Calculated properties

Na2PdO3 [C2/m] by r2SCAN meta-GGA -> electron Frohlich coupling 1.84, electron polaron binding 93 meV, electron polaron mass 2.2 m_e, mean longitudinal polar phonon 50 meV
Mg2SeS [P3m1] by r2SCAN meta-GGA -> electron Frohlich coupling 0.834, electron polaron binding 40 meV, electron polaron mass 0.29 m_e, hole Frohlich coupling 2.08, hole polaron binding 101 meV, hole polaron mass 3.0 m_e
ZnGa2Se2S2 [C2] by r2SCAN meta-GGA -> electron Frohlich coupling 0.506, electron polaron binding 18 meV, electron polaron mass 0.23 m_e, hole Frohlich coupling 0.949, hole polaron binding 33 meV, hole polaron mass 0.62 m_e
NaNdO2 [I41/amd] by r2SCAN meta-GGA -> electron Frohlich coupling 2.18, electron polaron binding 132 meV, electron polaron mass 0.63 m_e, hole Frohlich coupling 5.10, hole polaron binding 312 meV, mean longitudinal polar phonon 58 meV
Ca2SiB2O7 [P-421m] by r2SCAN meta-GGA -> electron Frohlich coupling 2.20, electron polaron binding 198 meV, electron polaron mass 0.93 m_e, mean longitudinal polar phonon 88 meV
Li(NH3)I [Cmc21] by r2SCAN+rVV10 and r2SCAN -> electron Frohlich coupling 1.94, electron polaron binding 66 meV, electron polaron mass 0.56 m_e, hole Frohlich coupling 4.11, hole polaron binding 147 meV, mean longitudinal polar phonon 33 meV
YSnF7 [P21] by r2SCAN meta-GGA -> electron Frohlich coupling 4.78, electron polaron binding 248 meV, electron polaron mass 2.9 m_e, mean longitudinal polar phonon 48 meV
NaCHN4·H2O [Pmma] by r2SCAN+rVV10 and r2SCAN -> electron Frohlich coupling 5.33, electron polaron binding 226 meV, hole Frohlich coupling 5.23, hole polaron binding 229 meV, mean longitudinal polar phonon 38 meV
InGaS3 [P61] by r2SCAN meta-GGA -> electron Frohlich coupling 0.795, electron polaron binding 28 meV, electron polaron mass 0.29 m_e, mean longitudinal polar phonon 35 meV
Cu2P7 [C2/m] by r2SCAN meta-GGA -> electron Frohlich coupling 0.038, electron polaron binding 1.2 meV, electron polaron mass 0.78 m_e, hole Frohlich coupling 0.031, hole polaron binding 0.96 meV, hole polaron mass 0.52 m_e
Ag2SiTe2Se [Cmc21] by r2SCAN+rVV10 and r2SCAN -> electron Frohlich coupling 0.207, electron polaron binding 4.7 meV, electron polaron mass 0.13 m_e, hole Frohlich coupling 0.446, hole polaron binding 10 meV, hole polaron mass 0.63 m_e
YCuSe2 [P3m1] by r2SCAN meta-GGA -> electron Frohlich coupling 1.01, electron polaron binding 27 meV, electron polaron mass 0.90 m_e, hole Frohlich coupling 0.764, hole polaron binding 20 meV, hole polaron mass 0.57 m_e
B-Nb2O5 [C2/c] by r2SCAN meta-GGA -> electron Frohlich coupling 2.32, electron polaron binding 212 meV, hole Frohlich coupling 3.76, hole polaron binding 354 meV, mean longitudinal polar phonon 89 meV
Sr3P6O6N8 [P-3] by r2SCAN meta-GGA -> electron Frohlich coupling 3.05, electron polaron binding 167 meV, electron polaron mass 1.3 m_e, hole Frohlich coupling 5.22, hole polaron binding 287 meV, mean longitudinal polar phonon 52 meV
Lu5Y11O24 [P1] by r2SCAN meta-GGA -> electron Frohlich coupling 1.86, electron polaron binding 137 meV, electron polaron mass 0.74 m_e, mean longitudinal polar phonon 72 meV
yttrium platinum antimonide (YPtSb) [F-43m] by r2SCAN meta-GGA -> electron Frohlich coupling 0.026, electron polaron binding 0.50 meV, electron polaron mass 0.053 m_e, hole Frohlich coupling 0.054, hole polaron binding 1.1 meV, hole polaron mass 0.25 m_e